Calculated properties

When kesterite-type Ag₂ZnGeSe₄ is calculated with PET-OMAD-S+D3(BJ) (machine-learned potential), the unit cell volume (Z = 2) is 373.5 Å³ and the volume per atom is 23.35 Å³.
When SnGe₃ (R3m) is calculated with MACE-MPA-0 (machine-learned potential), the unit-cell volume (hexagonal axes) is 314.2 Å³, the number of formula units Z is 3 and the volume per atom is 26.18 Å³.
We ran r2SCAN+rVV10 on Ag5AlS4 (I-4) and found that its unit cell volume is 388.8 Å³ and its number of atoms in the cell is 20.
We ran MACE-MPA-0 (machine-learned potential) on Nd3InN (Pm-3m) and found that its conventional cell volume is 125.7 Å³ and its number of formula units Z is 1.
When Na3La(BO3)2 (P21/c) is calculated with HSE06 hybrid DFT, the unit-cell volume is 621.6 Å³ and the number of atoms in the cell is 48.
We ran r2SCAN meta-GGA on Ca₆La₆O₃(BO₃)₈ (P6̄2m) and found that its cell volume (47 atoms) is 580.4 Å³.
When MgY2SiO6 (R-3) is calculated with MACE-MPA-0 (machine-learned potential), the conventional cell volume (hexagonal axes) is 318.4 Å³ and the number of formula units Z is 3.
We ran SCAN on AlBAs2 (R3m) and found that its cell volume (hexagonal axes) is 218.1 Å³ and its number of atoms in the cell is 12.
We ran r2SCAN+rVV10 on CoIrCl₆ (C2/c) and found that its unit cell volume (32 atoms) is 669.4 Å³.
When DyRu₂B₂ (Fddd) is calculated with DFT (PBE), the cell volume V is 574.8 Å³ and the number of atoms in the cell is 40.
We ran r2SCAN meta-GGA on FePt₂Ni (I4̄m2) and found that its cell volume (8 atoms) is 108.4 Å³.
When BaZnNF (P4/nmm) is calculated with DFT (PBE), the unit-cell volume (8 atoms) is 131.7 Å³.
We ran r2SCAN meta-GGA on rock-salt SrSe (Fm3̄m) and found that its unit cell volume (Z = 4) is 247.6 Å³.
When Ga₂OSe₂ (Cmc2₁) is calculated with r2SCAN+rVV10, the cell volume V is 429.4 Å³ and the number of formula units Z is 4.
When Ag₂GeS₃ (Cc) is calculated with DFT (PBEsol), the volume of the unit cell is 517.3 Å³ and the number of atoms in the cell is 24.
We ran PET-OMat-S+D3(BJ) (machine-learned potential) on Bi4Te2S (R-3m) and found that its cell volume V (hexagonal axes, Z = 3) is 665.4 Å³.
When UB₂C (Pmma) is calculated with r2SCAN meta-GGA, the volume of the unit cell is 88.40 Å³, the number of formula units Z is 2 and the volume per atom is 11.05 Å³.
When NaCdP (P6₃mc) is calculated with DFT (PBE), the unit cell volume is 153.8 Å³ and the number of formula units Z is 2.
We ran HSE06 hybrid DFT on K2Sb2STe3 (P1) and found that its unit cell volume (8 atoms) is 311.5 Å³.
We ran DFT-LDA on Sc2InAgSe4 (P2/m) and found that its unit cell volume is 173.3 Å³, its number of atoms in the cell is 8 and its volume per atom is 21.66 Å³.
We ran DFT (PBEsol) on WGeO₄ (I4₁md) and found that its cell volume is 259.0 Å³, its number of atoms in the cell is 24 and its volume per atom is 10.79 Å³.
When BaAg₂AuZn (I4mm) is calculated with DFT (PBEsol), the unit cell volume is 225.0 Å³ and the number of formula units Z is 2.
We ran r2SCAN meta-GGA on LaSb3S6 (P21/m) and found that its conventional cell volume is 531.0 Å³, its number of atoms in the cell is 20 and its volume per atom is 26.55 Å³.
We ran r2SCAN meta-GGA on Sc₃₂IrSb₃₁ (Im3̄m) and found that its cell volume V is 3011 Å³ and its number of atoms in the cell is 128.
When CuInHfTe₂S (Cmcm) is calculated with r2SCAN meta-GGA, the conventional cell volume is 599.8 Å³ and the number of formula units Z is 4.
We ran r2SCAN meta-GGA on Hf₄VN₄ (I4/m) and found that its volume of the unit cell is 221.0 Å³ and its number of atoms in the cell is 18.
We ran r2SCAN+U on Rb₂CuNiCl₆ (I4/mmm) and found that its conventional cell volume is 478.0 Å³ and its number of atoms in the cell is 20.
We ran r2SCAN meta-GGA on Chevrel-phase Mo₃S₄ and found that its volume of the conventional unit cell (hexagonal axes) is 810.4 Å³ and its number of atoms in the cell is 42.
When hexagonal GeSb₄Te₇ is calculated with rev-vdW-DF2, the unit cell volume is 379.4 Å³ and the number of atoms in the cell is 12.
We ran r2SCAN+rVV10 on Ta₈Sn (I4/mmm) and found that its unit cell volume is 328.7 Å³ and its number of atoms in the cell is 18.
We ran r2SCAN meta-GGA on NaLiO (P4/nmm) and found that its unit cell volume (6 atoms) is 59.46 Å³ and its volume per atom is 9.910 Å³.
We ran rVV10 on C8H12 (C2/c) and found that its unit-cell volume (Z = 4) is 635.6 Å³.